ZnNi2TeO6 (Pnnm, #58) was studied in r2SCAN+U, where its elastic stiffness C11 equals 297 GPa, its elastic stiffness C12 equals 134 GPa, its elastic stiffness C13 equals 111 GPa, its elastic stiffness C22 equals 326 GPa, its elastic stiffness C23 equals 104 GPa and its elastic stiffness C33 equals 226 GPa. Within r2SCAN+rVV10, InSnSe3 (P-1, #2) is found to have an elastic stiffness C11 of 32.8 GPa, an elastic stiffness C12 of 10.8 GPa, an elastic stiffness C13 of 23.9 GPa, an elastic stiffness C22 of 42.4 GPa, an elastic stiffness C23 of 24.1 GPa and an elastic stiffness C33 of 99.8 GPa. Within r2SCAN+rVV10, C7H8ClCuN3O2 (P-1, #2) is found to have an elastic stiffness C11 of 24.9 GPa, an elastic stiffness C12 of 16.0 GPa, an elastic stiffness C13 of 10.8 GPa, an elastic stiffness C22 of 61.6 GPa, an elastic stiffness C23 of 16.3 GPa and an elastic stiffness C33 of 34.7 GPa. Within DFT (r2SCAN), BaIr4S8 (C2/m, #12) is found to have an elastic stiffness C46 of 12.7 GPa. Bi2Cu2Al2S3Cl8 (P63/m) was studied in r2SCAN+rVV10, where its elastic stiffness C11 equals 71.0 GPa, its elastic stiffness C12 equals 37.1 GPa, its elastic stiffness C13 equals 11.3 GPa, its elastic stiffness C33 equals 29.1 GPa and its elastic stiffness C44 equals 7.9 GPa. Sr3Ge2P4 (P21/c, #14) was studied in r2SCAN+rVV10, where its elastic stiffness C11 equals 97.2 GPa, its elastic stiffness C12 equals 25.2 GPa, its elastic stiffness C13 equals 38.0 GPa, its elastic stiffness C22 equals 99.3 GPa, its elastic stiffness C23 equals 37.4 GPa and its elastic stiffness C33 equals 93.9 GPa. La6SiP2S3 (C2/m) was studied in r2SCAN+rVV10, where its elastic stiffness C44 equals 75.3 GPa, its elastic stiffness C55 equals 37.0 GPa, its elastic stiffness C66 equals 33.9 GPa, its elastic stiffness C15 equals 20.5 GPa, its elastic stiffness C25 equals -9.6 GPa and its elastic stiffness C35 equals -6.8 GPa. Within r2SCAN+rVV10, Ba3Al2S6 (C2/c, #15) is found to have an elastic stiffness C11 of 98.9 GPa, an elastic stiffness C12 of 20.7 GPa, an elastic stiffness C13 of 17.7 GPa, an elastic stiffness C22 of 75.4 GPa, an elastic stiffness C23 of 28.9 GPa and an elastic stiffness C33 of 54.5 GPa. Within DFT (r2SCAN), Ni3IrB2 (C2/m, #12) is found to have an elastic stiffness C46 of -34.5 GPa. AgCu2SiF8 (P-1, #2) was studied in DFT (r2SCAN), where its elastic stiffness C11 equals 64.9 GPa, its elastic stiffness C12 equals 23.8 GPa, its elastic stiffness C13 equals 28.8 GPa, its elastic stiffness C22 equals 80.5 GPa, its elastic stiffness C23 equals 38.9 GPa and its elastic stiffness C33 equals 99.7 GPa. Y4AsTe3 (Cmmm) was studied in r2SCAN+rVV10, where its elastic stiffness C44 equals 24.1 GPa, its elastic stiffness C55 equals 74.8 GPa and its elastic stiffness C66 equals 24.1 GPa. Within DFT (r2SCAN), YSc3Al8 (R3m, #160) is found to have an elastic stiffness C11 of 190 GPa, an elastic stiffness C12 of 41.3 GPa, an elastic stiffness C13 of 45.1 GPa, an elastic stiffness C33 of 186 GPa, an elastic stiffness C44 of 78.4 GPa and an elastic stiffness C14 of 4.8 GPa. CaPdBi2 (Cmcm, #63) was studied in r2SCAN+rVV10, where its elastic stiffness C11 equals 82.9 GPa, its elastic stiffness C12 equals 51.5 GPa, its elastic stiffness C13 equals 51.9 GPa, its elastic stiffness C22 equals 107 GPa, its elastic stiffness C23 equals 47.1 GPa and its elastic stiffness C33 equals 102 GPa. La4SnGe (P21/m) was studied in DFT (r2SCAN), where its elastic stiffness C44 equals 28.9 GPa, its elastic stiffness C55 equals 17.2 GPa, its elastic stiffness C66 equals 15.1 GPa, its elastic stiffness C15 equals 5.4 GPa, its elastic stiffness C25 equals 1.5 GPa and its elastic stiffness C35 equals -3.7 GPa. C18H16CoN6O2S2 (P-1) was studied in r2SCAN+rVV10, where its elastic stiffness C45 equals -4.5 GPa, its elastic stiffness C46 equals 1.0 GPa and its elastic stiffness C56 equals -5.4 GPa. Ta2NbWB4 (Amm2, #38) was studied in DFT (r2SCAN), where its elastic stiffness C44 equals 247 GPa, its elastic stiffness C55 equals 208 GPa and its elastic stiffness C66 equals 270 GPa. Within DFT (r2SCAN), SrLaPd2Ge4 (Amm2, #38) is found to have an elastic stiffness C11 of 127 GPa, an elastic stiffness C12 of 52.6 GPa, an elastic stiffness C13 of 80.9 GPa, an elastic stiffness C22 of 116 GPa, an elastic stiffness C23 of 60.7 GPa and an elastic stiffness C33 of 136 GPa. Within DFT (r2SCAN), Ba2MgPt2Sn3 (Cm, #8) is found to have an elastic stiffness C11 of 69.2 GPa, an elastic stiffness C12 of 31.9 GPa, an elastic stiffness C13 of 29.6 GPa, an elastic stiffness C22 of 115 GPa, an elastic stiffness C23 of 56.3 GPa and an elastic stiffness C33 of 89.1 GPa. ordered Ga0.25Al0.75N (Cm, #8) was studied in DFT (r2SCAN), where its elastic stiffness C11 equals 373 GPa, its elastic stiffness C12 equals 111 GPa, its elastic stiffness C13 equals 125 GPa, its elastic stiffness C22 equals 397 GPa, its elastic stiffness C23 equals 128 GPa and its elastic stiffness C33 equals 374 GPa. Ti3Ta2Nb2 (C2/m, #12) was studied in DFT (r2SCAN), where its elastic stiffness C46 equals -3.7 GPa. Within DFT (r2SCAN), LiBeSb (P63mc, #186) is found to have an elastic stiffness C11 of 133 GPa, an elastic stiffness C12 of 30.5 GPa, an elastic stiffness C13 of 17.8 GPa, an elastic stiffness C33 of 127 GPa and an elastic stiffness C44 of 47.1 GPa. Within r2SCAN+rVV10, CsBeCl3 (C2/m) is found to have an elastic stiffness C46 of 2.5 GPa. Ti3TeSe6 (P-3m1, #164) was studied in r2SCAN+rVV10 (remark: elastically unstable), where its elastic stiffness C11 equals 103 GPa, its elastic stiffness C12 equals 31.6 GPa, its elastic stiffness C13 equals 9.9 GPa, its elastic stiffness C33 equals 34.0 GPa, its elastic stiffness C44 equals -1.2 GPa and its elastic stiffness C14 equals 1.8 GPa. Within DFT (r2SCAN), KCrP2S7 (C2, #5) is found to have an elastic stiffness C46 of -0.2 GPa.